## monoclinic GaIn3Se3Te (Cm)
PET-MAD-S 1.6+D3(BJ) (machine-learned potential) results
conventional cell volume (16 atoms): 474.8 Å³
volume per atom: 29.67 Å³

## CaAg11Zn (C2/m)
r²SCAN results
conventional cell volume: 483.9 Å³
number of formula units Z: 2

## monoclinic La4N2PTe2 (C2/m)
r2SCAN+rVV10 results
conventional cell volume: 483.5 Å³
number of atoms in the cell: 18

## tetragonal IrLi2PdSc2Sn2 (P-4m2)
r²SCAN results
conventional cell volume (8 atoms): 135.8 Å³